DFT results

With Vashishta (force field), we obtain for 14H-carborundum (space group P3m1, no. 156) a cell volume (28 atoms) of 288.9 Å³ and a volume per atom of 10.32 Å³.

With HSE06, we obtain for CuGaCl4 (space group P-42c) a unit cell volume (12 atoms) of 325.3 Å³ and a volume per atom of 27.11 Å³.

With r²SCAN, we obtain for lead monoxide (space group Cmcm, no. 63) a unit cell volume (8 atoms) of 198.0 Å³ and a volume per atom of 24.75 Å³.

With SevenNet-l3i5 (machine-learned potential), we obtain for Cu3Al2 (space group R-3m, no. 166) a unit cell volume (hexagonal axes) of 200.7 Å³ and a number of formula units Z of 3.

With PET-MAD-S 1.6 (machine-learned potential), we obtain for BiBa2Na2Sb (space group P-4m2, no. 115) a unit cell volume of 507.5 Å³ and a number of atoms in the cell of 12.

With PET-OMAD-S+D3(BJ) (machine-learned potential), we obtain for magnesium silicon nitride (space group Cm, no. 8) a cell volume of 168.0 Å³ and a number of atoms in the cell of 16.

With PBEsol, we obtain for CuTiTa (space group P4/nmm, no. 129) a unit cell volume (6 atoms) of 91.22 Å³ and a volume per atom of 15.20 Å³.

With HSE06, we obtain for Rh3RuSr8 (space group Pm-3m, no. 221) a cell volume of 390.4 Å³ and a number of formula units Z of 1.

Calculations on hafnium indium carbide MAX phase (space group P6_3/mmc, no. 194) with PBEsol yield a volume of the conventional unit cell of 137.8 Å³ and a number of formula units Z of 2.

Calculations on Pt3PbSb2 (space group Cmcm) with r²SCAN yield a volume of the unit cell of 511.5 Å³ and a number of atoms in the cell of 24.

With MACE-MPA-0 (machine-learned potential), we obtain for CdZn6O7 (space group Imm2) a unit cell volume of 363.4 Å³ and a number of formula units Z of 2.

With r²SCAN, we obtain for Zr5Si2P2 (space group Cmce, no. 64) a conventional cell volume (36 atoms) of 659.5 Å³.

Calculations on RuCo3Al4 (space group P4/mmm) with HSE06 yield a unit cell volume of 93.50 Å³, a number of atoms in the cell of 8 and a volume per atom of 11.69 Å³.

With r²SCAN-L, we obtain for LiSrSi (space group P6_3/mmc, no. 194) a unit cell volume (Z = 2) of 148.2 Å³.

With r²SCAN, we obtain for Ga3NiAg2La3 (space group P-62m, no. 189) a unit cell volume (9 atoms) of 202.0 Å³.

With r²SCAN, we obtain for Li3TlSi (space group R3m) a volume of the conventional unit cell (hexagonal axes, Z = 3) of 256.1 Å³.